## Sc$_{6}$HfTa$_{2}$C$_{6}$N$_{3}$ (C2/m)
r²SCAN results
cell volume per atom: 12 A^3/atom

## MgO (110) surface (F$\bar{4}$3m), atoms: as cut
r²SCAN results
surface ionisation energy I at the semilocal level: 5.78 eV
surface semi-local DFT electron affinity (EA): 1.45 eV
expt.: MgO (Fm-3m): surface ionisation energy 6.7 eV (MIES), surface electron affinity 1.2 eV

## BiMoN$_{3}$ (Cmcm)
GGA-PBEsol results
remark: doubtful: the gap is so narrow that the bands may be crossed or inverted
computed min. direct gap: 0.992 eV

## CuAl (P4/mmm)
r²SCAN results
plasma frequency ω$_{p}$: 7.41 eV
RMS Fermi velocity: 9.96 ×10⁵ m/s
bulk resistivity × electron mean free path: 9.72 ×10⁻¹⁶ Ω m²
ħω_p,min: 6.98 eV
max. plasma freq.: 8.20 eV
product of resistivity and electron mean free path along the most favourable axis: 8.13 ×10⁻¹⁶ Ω m²

## VCu2Bi (P-3)
r2SCAN+rVV10 results
enthalpy of formation: 0.0 eV per atom

## tetragonal URb$_{4}$S$_{5}$ (I4/m, tetragonal)
r2SCAN+rVV10 results
energy above hull (E$_{hull}$): 44 meV atom⁻¹
energy of cohesion: 3.93 eV per atom
density: 3.21 g cm⁻³
E$_{form}$ (SOC): -1.476 eV per atom

## Fe$_{4}$MnPd$_{3}$ (P4/mmm)
PBEsol+DMFT results
largest long-lived d-shell local moment in the paramagnetic state: 3.445 μB
largest instantaneous d-shell moment m$_{inst}$: 3.642 μB

## Zn4MnSe4Te (I-4)
HSE results
Voigt–Reuss–Hill shear modulus: 24.51 GPa
Hill-averaged Young's modulus: 64.23 GPa
C$_{11}$: 83.35 GPa
C$_{12}$: 39.84 GPa
C$_{13}$: 46.12 GPa
C$_{33}$: 77.30 GPa